cubic GeV4Te4S4 [F-43m, no. 216] by r2SCAN → shortest V–S bond length 2.32 angstrom, shortest Ge–Te bond length 2.56 angstrom
monoclinic Hg4I [C2/m, no. 12] by r²SCAN+rVV10 → Hg–Hg nearest-neighbor distance 2.82 angstrom, shortest Hg–I bond length 3.08 angstrom